First-principles data

Compound; Space group; Method; Spin Hall conductivity (HSE06) [ħ/e S/cm]; Unconventional spin Hall conductivity (HSE06, spin polarisation along the spin flow) [ħ/e S/cm]
TiS; P-6m2; HSE06, intrinsic part, bands filled at 300 K; -118; 189